{"compound": "monoclinic Ra2CeAg5S6", "space_group": "C2/m, monoclinic", "method": "r2SCAN meta-GGA", "volume [A^3/atom]": 25}